SnH3BCl5NSi (space group P21/m) / r2SCAN+D3(BJ) / electron band mass 2.24 mₑ
tetragonal PbTeO3 / r2SCAN + SOC / r²SCAN energy gap with spin-orbit interaction 2.99 eV
trigonal ZnHfN2 (space group P3m1, No. 156) / HSE06 hybrid DFT / total magnetic moment per atom 0.00 μB per atom
triclinic WMo (space group P-1, No. 2) / r2SCAN meta-GGA / computed energy band gap 0.00 eV